Computed values

Compound; Symmetry; Theory; Result
hexagonal TaWC2; P63/mmc, No. 194; r²SCAN; "unit-cell volume 85.44 Å³; number of atoms in the cell 8; volume per atom 10.68 Å³"
tetragonal BeAu2; I4/mmm, No. 139; HSE; "unit cell volume 85.59 Å³; number of formula units Z 2"
tetragonal ZnSn4SeTe4; I4mm, No. 107; HISS; unit-cell volume (Z = 2) 595.5 Å³
tetragonal Hf2PdSb3; P-4m2, No. 115; GGA-PBEsol; "cell volume 129.0 Å³; number of atoms in the cell 6"